L21 Co₂ZnGe by r²SCAN, from the Fermi surface → mean plasma frequency 4.64 eV
Ti₃Mo₅Rh₂ (P4/mmm) by r²SCAN, from the Fermi surface → mean plasma frequency 3.83 eV
VNiPt₂ (Pmmn) by r²SCAN, from the Fermi surface → mean plasma frequency 3.57 eV
PaOs₂ (C222₁) by r²SCAN, from the Fermi surface → mean plasma frequency 1.68 eV
Ir₂Ga₃ (Pbcn) by r²SCAN, from the Fermi surface → mean plasma frequency 2.53 eV
Mg₄ZnIn₃ (P4/mmm) by r²SCAN+rVV10, from the Fermi surface → mean plasma frequency 8.80 eV